According to r2SCAN, Cs4NaSnWO3F9 (space group R3m) has a cell volume (hexagonal axes, 57 atoms) of 1102 Å³.

At the r2SCAN+rVV10 level, tetragonal AlP3O9 (space group I-42d) shows a conventional cell volume (Z = 8) of 1662 Å³ and a volume per atom of 15.98 Å³.

According to r2SCAN, orthorhombic LiAg2Cl3 (space group Fmmm) has a cell volume V of 485.5 Å³, a number of atoms in the cell of 24 and a volume per atom of 20.23 Å³.

At the PET-OMAD-S (machine-learned potential) level, monoclinic CuAgZnSiSe2Te2 (space group C2) shows a cell volume (Z = 2) of 396.6 Å³.

According to r2SCAN, monoclinic Hf5ZrC4N2 (space group C2/m) has a volume of the conventional unit cell of 294.2 Å³ and a number of formula units Z of 2.

At the PET-MAD-S 1.6 (machine-learned potential) level, monoclinic Na5InSe2S2 (space group P21) shows a volume of the conventional unit cell (Z = 2) of 494.9 Å³.

According to CHGNet 0.3.0 (machine-learned potential), NaTl2CrCl6 (space group P-3m1) has a unit cell volume (10 atoms) of 312.1 Å³.

At the PBE+D3(BJ) level, ScAl2P2As (space group P-6m2) shows a volume of the conventional unit cell of 145.3 Å³, a number of atoms in the cell of 6 and a volume per atom of 24.22 Å³.

At the r2SCAN level, ZrTaO4F (space group P2221) shows a unit cell volume (14 atoms) of 185.5 Å³.

At the PET-MAD-S 1.6 (machine-learned potential) level, BaSrAu2S2H2 (space group P4mm) shows a volume of the conventional unit cell of 157.4 Å³ and a number of atoms in the cell of 8.

According to optB88-vdW, tetragonal EuVO4 (space group I41/amd) has a unit cell volume of 341.3 Å³, a number of formula units Z of 4 and a volume per atom of 14.22 Å³.

According to r2SCAN, orthorhombic TiNbPtSi3 (space group Amm2) has a conventional cell volume (12 atoms) of 188.7 Å³ and a volume per atom of 15.72 Å³.